With r2SCAN + SOC, we obtain for free carriers (electrons) in Cd2Ru(CN)6 (space group P-31m, trigonal) a thermopower at 300 K for a doping level of 1e+18 cm⁻³ of -465 uV/K, a thermopower at 300 K for a doping level of 1e+19 cm⁻³ of -271 uV/K, a thermopower at 300 K for a doping level of 1e+20 cm⁻³ of -106 uV/K and a thermopower at 300 K for a doping level of 1e+21 cm⁻³ of -67 uV/K.

Calculations on electrons in SrGeO3 (space group C2/c) with HSE06 + SOC yield a thermopower at 300 K for a doping level of 1e+18 cm⁻³ of -382 uV/K, a thermopower at 300 K for a doping level of 1e+19 cm⁻³ of -193 uV/K and a thermopower at 300 K for a doping level of 1e+20 cm⁻³ of -58 uV/K.